DFT results

| compound | space group | case | functional | remark | result |
|---|---|---|---|---|---|
| Nb2VRu | P4/mmm, tetragonal | - | r2SCAN meta-GGA | - | Nb-site Vzz -0.60 ×10²¹ V/m²; EFG asymmetry parameter η at the Nb site 0.00; magnitude of CQ(Nb) 4.61 MHz; Nb NQR frequency ν_NQR (highest line) 0.768 MHz; V-site Vzz 3.52 ×10²¹ V/m²; EFG asymmetry parameter η at the V site 0.00 |
| CaNiGe2 | Cmcm, orthorhombic | - | r2SCAN meta-GGA | - | average phonon frequency of the Ca atoms 170 cm^-1; average phonon frequency of the Ni atoms 183 cm^-1; average phonon frequency of the Ge atoms 156 cm^-1 |
| BaMgAgGa2 | Imm2, orthorhombic | - | r2SCAN meta-GGA | - | shear modulus 25.6 GPa; Young's modulus (Y) 65.3 GPa; Poisson coefficient 0.27; calculated density 5.63 g cm⁻³; bulk modulus of elasticity 47.8 GPa; universal anisotropy index A^U 0.50 |
| AgGaSiSe4 | I-4 | interstitial H, in the growth that favours it most | r2SCAN+rVV10 with HSE06 band edges | - | defect formation enthalpy with the Fermi energy at midgap 1.79 eV |
| CdMgSe2 | P3m1, trigonal | [11-20], [1-100] shear strain component = +1.2% | HSE06@PBE | - | calculated energy band gap 2.06 eV |
| Y4Te3Se5 | Fmm2, orthorhombic | - | PET-MAD-S 1.6 (machine-learned potential) | - | bulk modulus K 71 GPa |
| RhTe6Cl3 | R-3c, rhombohedral | - | r2SCAN+rVV10 | - | bulk modulus K 25 GPa |
| Ni3(AsO4)2 | Cmce | - | r2SCAN+U with independent particles and r2SCAN+U's gap | - | reciprocal dispersive power 22.3; polarization anisotropy of the absorption onset 0.05 eV; independent-particle electronic dielectric constant 4.08; α(589 nm) 0.00 per μm; photovoltaic efficiency limit for an absorber thickness of 50 nm 0.1 % |
| HgMnGa4S8 | P-4, tetragonal | - | r2SCAN shifted to the HSE06 gap | - | real part of the refractive index at 589 nm with the electric field perpendicular to c 2.48; index of refraction along c at a wavelength of 589 nm 2.45 |
| CuAu-type InGaAs2 | - | gallium–arsenic divacancy (VGa–VAs), ordered alloy | r2SCAN meta-GGA | at or just beyond a band edge in HSE06 | charge-state transition level (+1/0) referenced to the VBM -0.07 eV |
| alpha-P3N5 | C2/c | O on N's site, site 8f at 0.13 0.36 0.19, in equilibrium with the phases into which the crystal would decompose | r2SCAN with HSE06 band edges | - | formation energy in the +1 charge state with the Fermi level at the valence band maximum -1.30 eV; formation energy in the 0 charge state with the Fermi level at the valence band maximum 2.15 eV; formation energy in the -1 charge state with the Fermi level at the valence band maximum 4.94 eV |
| In0.5Al0.5As0.75Sb0.25/GaSb on GaSb(001) | - | - | HSE06+SOC | - | ΔEc (GaSb relative to In0.5Al0.5As0.75Sb0.25) 0.240 eV; ΔEv (In0.5Al0.5As0.75Sb0.25 relative to GaSb) -0.544 eV; calculated band gap of In0.5Al0.5As0.75Sb0.25 0.894 eV; calculated band gap of GaSb 0.589 eV |
| RbLaP4O12 | P21 | - | r2SCAN meta-GGA | - | average net Bader charge per Rb atom 0.90 e; average net Bader charge per La atom 2.39 e; average net Bader charge per P atom 3.88 e; average net Bader charge per O atom -1.57 e |
| C4H16Cl4FeN2 | P2_1/c, monoclinic | - | r2SCAN+rVV10 | - | net magnetic moment μ 0.15 μ_B/atom |
| Rb2TiTeO6 | R3, rhombohedral | 600 K | r2SCAN meta-GGA | - | median velocity of phonons carrying heat along the best-conducting direction 2.1 km s⁻¹; median relaxation time τ of the heat carriers in the direction of maximum thermal conductivity 3.6 ps |
| stannite Cu2CdSnS4 | - | self-localized electron | r2SCAN meta-GGA | no self-trapped carrier was found | self-trapping energy 0.00 eV |
| Ti5Se4(100) (I4/m) on a ZrO2(100) (Pca2_1) substrate | - | - | r2SCAN+rVV10 | - | minimum distance across the interface d_min 1.88 Å; interface dipole -0.59 eV |
| hexagonal Mn3Ge | P63/mmc | at 300 K | r2SCAN meta-GGA | metallic, and in good metals electrons carry most of the heat; the lattice part leaves out scattering by electrons, so may be too high | phononic part of the thermal conductivity for heat flow along the crystallographic a axis 9.8 W m-1 K-1; κph ∥ b 9.8 W m-1 K-1; lattice thermal conductivity along [001] 10 W m-1 K-1 |
| Sc3CrC4 | Immm, orthorhombic | - | r2SCAN meta-GGA | metallic, and in good metals electrons carry most of the heat | K/G 1.29; vl 9.14 km s⁻¹; transverse wave speed cT 5.64 km s⁻¹; mean acoustic wave velocity 6.23 km s⁻¹; θD 820 K; κ_min 2.2 W m-1 K-1 |
| LiPuO4 | P2_1/c, monoclinic | - | HSE06 hybrid DFT | - | calculated energy band gap 3.20 eV |
| CaIr2Zn9 | I41/amd | 193Ir Mössbauer spectrum | r2SCAN meta-GGA | - | iridium isomer shift referenced to metallic iridium 0.10 mm/s |
| Zr–Ta–Si metallic glass (55 at.% Zr, 25 at.% Ta and 20 at.% Si) | - | - | r2SCAN meta-GGA | a learned potential made the glass | mass density (ρ) 8.34 g cm⁻³ |
| YBi(BO3)2 | R-3, rhombohedral | free holes | HSE06+SOC | - | highest power factor normalised by the relaxation time at 300 K 29 ×10¹⁰ W/(m K² s); highest power factor normalised by the relaxation time at 600 K 43 ×10¹⁰ W/(m K² s); highest power factor normalised by the relaxation time at 900 K 44 ×10¹⁰ W/(m K² s) |
| MoSi2C3 | I-4m2, tetragonal | - | PET-OMAD-S (machine-learned potential) | - | elastic constant C44 72.62 GPa; Poisson's ratio (Hill) 0.344; aggregate compressional wave velocity VP 8.146 km s⁻¹; transverse acoustic velocity vT in polycrystalline form 3.977 km s⁻¹; elastic-constant Debye temperature TD 595.9 K |
| Hf5Zr2N2 | C2/m, monoclinic | (010) facet, t_film = 6.6 Å | GGA-PBEsol | - | surface energy σ 1.79 J/m² |
| Mg2GaSn | I4/mmm, tetragonal | - | DFT-LDA | - | lowest zone-center optical phonon frequency (negative if imaginary) 94.52 cm^-1 |
| BaBiO(AsO4) | P-1, triclinic | - | r2SCAN meta-GGA | - | energy above the ground-state hull 2 meV/atom; energy of cohesion 4.68 eV/atom; calculated density 6.02 g cm⁻³; formation enthalpy with spin-orbit coupling -1.946 eV/atom |
| SrClI | P3m1, trigonal | - | HSE06+BSE | - | binding energy Eb of the lowest-energy direct exciton 0.736 eV; first bright exciton energy EX 4.498 eV; n at 589 nm including e–h interaction 1.957 |
| Ca2Ir3ZnSi4 | P-4m2 | - | r2SCAN meta-GGA | - | reflectance (λ = 450 nm) 43 %; reflectance (λ = 550 nm) 61 %; reflectance (λ = 633 nm) 71 %; reflectance (λ = 650 nm) 71 % |
| r-BN | R3m, rhombohedral | under biaxial strain of +2% in the (0001) plane, other dimensions fixed | GFN1-xTB (tight binding) | - | lowest zone-center optical phonon frequency (negative if imaginary) 652.8 cm^-1 |
| Sr2ScRuO6 | Fm-3m | - | r2SCAN and HSE06 | has imaginary modes | ion-clamped dielectric constant 5.20; optical refractive index 2.28; birefringence magnitude 0.000; electronic zero-frequency reflectivity R(0) 0.152; electronic polarisability 17.7 Å³ per formula unit; highest longitudinal-optic (LO) polar mode frequency 803 cm^-1 |
| NixFe1−xTiO3 (x = 0.25) | R-3, rhombohedral | random mixed crystal | r2SCAN+U | - | formation energy from the elements -2.56 eV/atom |